DFT results

Crystal & Space group & Method & Result \\
\hline
magnesium zinc oxide (Mg$_{2}$Zn$_{3}$O$_{5}$) & R3m, rhombohedral & SevenNet-0 (machine-learned potential) & unit cell volume (hexagonal axes) 370.8 Å³; number of formula units Z 3 \\
ZnIn2S4 & I-42m & r2SCAN+rVV10 & unit cell volume 324.7 Å³; number of formula units Z 2 \\